First-principles data

PBEsol gives a neutral Al vacancy (site 1 of 3) in InGa3Al4As8 (C2) (32-atom cell, from the pure elements) a defect formation energy of 3.5 eV.
r2SCAN+SOC gives a neutral antimony monovacancy (next to 10 Ti) in monoclinic titanium copper antimonide Ti10CuSb5 (C2) (32-atom supercell, referenced to the pure elements) (remark: doubtful: it includes the strain energy of another functional's geometry) a defect formation energy of 4.1 eV.
HSE06 predicts that neutral antisite zinc on the scandium sublattice in cubic intermetallic MgScCuZn (F-43m) (32-atom supercell, referenced to the pure elements) (remark: doubtful: it includes the strain energy of another functional's geometry) has a defect formation energy of 1.5 eV.
PBEsol predicts that a neutral silver monovacancy (9-fold site) in hexagonal intermetallic Mg6YAg4 (P-6m2) (33-atom supercell, referenced to the pure elements) has a defect formation energy of 0.6 eV.
MACE-MPA-0 (machine-learned potential) gives the neutral germanium self-interstitial in orthorhombic CoGeTe (Pbca) (24-atom supercell, referenced to the pure elements) a defect formation energy of 2.6 eV.
MACE-MPA-0 (machine-learned potential) gives neutral antisite copper on the rhodium sublattice (site 2 of 5) in tetragonal intermetallic Rh14CuAl (P4/mmm) (32-atom supercell, referenced to the pure elements) a defect formation energy of 0.5 eV.
LDA gives a neutral aluminum monovacancy in tetragonal strontium zinc aluminum silicide SrZn2AlSi (I4mm) (25-atom supercell, referenced to the pure elements) (remark: doubtful) a defect formation energy of 1.7 eV.
r2SCAN gives a neutral Sc vacancy in ScNi2In (Fm-3m) (Sc-rich) a defect formation energy of 2.3 eV.
PET-OMat-S (machine-learned potential) predicts that neutral antisite beryllium on the tellurium sublattice in orthorhombic BeZnSeTe (Pmm2) (32-atom supercell, referenced to the pure elements) has a defect formation energy of 4.1 eV.
r2SCAN gives a neutral boron monovacancy in orthorhombic Mo2BC (molybdenum borocarbide) (Cmcm) (boron chemical potential at its upper limit) a defect formation energy of 1.0 eV.
r2SCAN gives a neutral Hf vacancy in HfCuGe (I4/mmm) (Hf-rich) a defect formation energy of 3.7 eV.
BEEF-vdW predicts that a neutral P-on-Rh antisite in MoRhP (Pnma) (24-atom cell, from the pure elements) (remark: doubtful: it includes the strain energy of another functional's geometry) has a defect formation energy of 3.3 eV.
BEEF-vdW predicts that a neutral phosphorus monovacancy in tetragonal zirconium cobalt phosphide ZrCo4P2 (P42/mnm) (28-atom supercell, referenced to the pure elements) (remark: doubtful: it includes the strain energy of another functional's geometry) has a defect formation energy of 3.3 eV.
r2SCAN predicts that neutral antisite niobium on the tantalum sublattice (site 2 of 2) in trigonal TaNb2CN2 (P3m1) (48-atom supercell, referenced to the pure elements) has a defect formation energy of -0.1 eV.
HSE06 predicts that a neutral gold monovacancy in hexagonal intermetallic Au2Sn3 (P63/mmc) (tin-rich, 40 atoms/cell) (remark: doubtful: it includes the strain energy of another functional's geometry) has a defect formation energy of 0.5 eV.
r2SCAN gives a neutral silicon monovacancy in orthorhombic barium orthosilicate (Pnma) (silicon chemical potential at its upper limit) a defect formation energy of 12.4 eV.
r2SCAN+D3(BJ)-ATM+SOC gives a neutral rhodium monovacancy (11-fold site) in hexagonal CaRh6Ge3Sb (P-6m2) (33-atom supercell, referenced to the pure elements) (remark: doubtful: it includes the strain energy of another functional's geometry) a defect formation energy of 1.7 eV.
LAK predicts that the neutral gallium self-interstitial in chalcopyrite copper gallium diselenide (32-atom supercell, referenced to the pure elements) (remark: doubtful: it includes the strain energy of another functional's geometry) has a defect formation energy of 4.0 eV.
LAK predicts that a neutral Al vacancy (next to 9 Al, 2 La and 1 Rh) in LaRhAl11 (P-1) (26-atom cell, from the pure elements) (remark: doubtful: it includes the strain energy of another functional's geometry) has a defect formation energy of 0.7 eV.
vdW-DF-cx predicts that a neutral selenium monovacancy (site 3 of 3) in tetragonal Cd7Se5Te2 (I-4m2) (28-atom supercell, referenced to the pure elements) (remark: doubtful: it includes the strain energy of another functional's geometry) has a defect formation energy of 2.6 eV.
r2SCAN predicts that a neutral Pt vacancy in Pt2Si (I4/mmm) (Pt-rich) has a defect formation energy of 1.8 eV.
SevenNet-l3i5 (machine-learned potential) predicts that a neutral nitrogen monovacancy (site 1 of 2) in tetragonal Hf4CN3 (P4/mmm) (32-atom supercell, referenced to the pure elements) has a defect formation energy of 3.4 eV.
r2SCAN predicts that a neutral bismuth monovacancy in monoclinic potassium actinium bismuth selenide K2AcBiSe4 (P2/m) (32-atom supercell, referenced to the pure elements) has a defect formation energy of 5.0 eV.
r2SCAN+rVV10 predicts that a neutral selenium monovacancy in cubic Zn4Te3Se (P-43m) (selenium chemical potential at its upper limit) has a defect formation energy of 3.9 eV.